When TiPd3In2 (P4/mmm) is calculated with r2SCAN, the bulk modulus is 142 GPa.
When FeCo<sub>2</sub>F<sub>6</sub> (C2/m, #12) is calculated with r²SCAN+U, the energy above hull is 31 meV/atom and the density is 4.53 g/cm³.
We ran r2SCAN on RuCrTa<sub>2</sub> (P4/mmm, #123) and found that its bulk modulus is 257 GPa.
We ran r²SCAN with HSE06 band edges on interstitial Si (Si<sub>i</sub>) in two-layer pseudowollastonite (CaSiO<sub>3</sub>) (C2/c, #15) (remark: further charges may be stable) and found that its transition level above valence band (+4/+2) is 3.07 eV, its transition level below conduction band (+4/+2) is 3.47 eV, its transition level above valence band (+2/0) is 4.63 eV and its transition level below conduction band (+2/0) is 1.91 eV.
We ran DD-RSH-CAM on an I-site vacancy (V<sub>I</sub>) in TmOI (P4/nmm, #129) (remark: 4f levels left out) and found that its transition level above valence band (+1/0) is 3.86 eV, its transition level below conduction band (+1/0) is 1.11 eV, its transition level above valence band (0/-1) is 4.44 eV and its transition level below conduction band (0/-1) is 0.54 eV.
We ran r²SCAN+U and HSE06 on MnSiO<sub>3</sub> (P2<sub>1</sub>/c, #14) and found that its static permittivity is 9. Experimentally, MnSiO3 (rhodonite, P-1) has a static permittivity of 7.1.
We ran HSE06 on a Cu–In defect pair (Cu<sub>Zn</sub>–In<sub>Zn</sub>) in zincite (ZnO) and found that its transition level above valence band (+1/0) is 2.28 eV and its transition level below conduction band (+1/0) is 0.25 eV.
When Ba2AgAlS4 (P21/c) (at 300 K) is calculated with r²SCAN+rVV10, the cubic forces at classical thermal displacements percent of harmonic is 20, the four phonon percent of heat carrying phonons scattering is 19 and the tunnelling percent of conductivity is 24.
When Ga<sub>3</sub>Mg<sub>9</sub>Sr (C2/m, #12) is calculated with r2SCAN, the shear modulus is 26 GPa and the Young's modulus is 64 GPa.
When Au<sub>5</sub>Mg<sub>3</sub> (Cmmm, #65) is calculated with r2SCAN, the states at the Fermi level is 0.25 per eV per atom.
We ran r²SCAN+rVV10 on Al<sub>2</sub>MgBa<sub>2</sub>Sb<sub>4</sub> (C2/m, #12) and found that its shear modulus is 21.9 GPa, its Young's modulus is 55.3 GPa, its Poisson ratio is 0.26, its density is 5.04 g/cm³, its hydrostatic bulk modulus is 37.9 GPa and its universal anisotropy index is 0.72.
When a neutral W-site vacancy (V<sub>W</sub>) in W<sub>2</sub>InAgO<sub>8</sub> (P2/c, #13) (W-rich growth conditions) is calculated with r2SCAN, the unrelaxed formation energy is 17.60 eV.
We ran HSE06 on MgAs<sub>2</sub> (Pna2<sub>1</sub>, #33) and found that its computed least direct gap is 2.01 eV.
When Sc3RhIr2Sn3 (P-62m) is calculated with r2SCAN, the interband ε2 (0.5 eV) is 37, the interband ε2 (0.75 eV) is 11, the interband ε2 (1 eV) is 5.4, the interband ε2 (1.25 eV) is 6.4, the interband ε2 (1.5 eV) is 12 and the interband ε2 (2 eV) is 17.
When ZrScGe<sub>2</sub> (Amm2, #38) is calculated with r2SCAN, the mean Bader charge (Sc) is 1.47 e, the mean Bader charge (Zr) is 1.35 e and the mean Bader charge (Ge) is -1.41 e.
We ran r²SCAN with HSE06 band edges on a Ho-on-Zn substitution (Ho<sub>Zn</sub>) in ordered ZnSiAs<sub>0.5</sub>P<sub>1.5</sub> (C2, #5) (at the chemical potential limit most favorable to the defect) and found that its formation energy with Fermi level at valence band top (charge +1) is 1.52 eV, its formation energy with Fermi level at valence band top (charge 0) is 3.27 eV, its formation energy with Fermi level at valence band top (charge -1) is 5.25 eV and its formation energy with Fermi level at valence band top (charge -2) is 7.82 eV.